crystal; space group; method; result
C₂₆H₁₀N₄; P1̄; PET-OMat-S+D3(BJ) (machine-learned potential); "volume of the conventional unit cell 427.3 Å³; number of atoms in the cell 40; volume per atom 10.68 Å³"
NaB6; Pm-3m; r²SCAN; "conventional cell volume 71.61 Å³; number of atoms in the cell 7; volume per atom 10.23 Å³"
Cs4In2S5; P-1; r2SCAN+rVV10; volume of the conventional unit cell (22 atoms) 754.2 Å³
YMnPb; P6₃/mmc; MS-PBEl; volume of the conventional unit cell (6 atoms) 142.7 Å³
Mo₈Rh₄AlNi₃; I4/mmm; r²SCAN; "unit-cell volume (32 atoms) 448.2 Å³; volume per atom 14.01 Å³"
AuCu3-type PuAl₃; -; rVV10; unit-cell volume (4 atoms) 77.46 Å³
Ag₃Zn; P6₃/mmc; GGA-PBEsol; "unit cell volume (Z = 2) 127.6 Å³; volume per atom 15.95 Å³"
TiMo₂NiSi₄; Pm; SevenNet-l3i5 (machine-learned potential); "volume of the conventional unit cell 111.7 Å³; number of formula units Z 1"